Calculated properties

At the DFT (r2SCAN) level, As1 Be1 Ca1 F1 (P4/nmm, No. 129) shows a unit cell volume (8 atoms) of 124.1 Å³. According to PBE+D4, copper(II) selenide (F-43m, No. 216) has a cell volume (Z = 4) of 162.4 Å³.